Computed values

crystal; space group; theory; energy offset ΔE to the next same-spin valence band [eV]
rhombohedral MnZrO3; R3c; r²SCAN+U; 0.00